First-principles data

With r²SCAN+U+rVV10, we obtain for In2CrCl4 (I4/mmm) a distance between the nearest chromium and chlorine atoms of 2.42 Å and a distance between the nearest indium and chlorine atoms of 3.11 Å.

With r2SCAN meta-GGA, we obtain for Ca8In2SiN4 (Ibam) a distance between the nearest silicon and nitrogen atoms of 1.75 Å, a distance between the nearest calcium and nitrogen atoms of 2.32 Å and a NN In–In separation of 3.10 Å.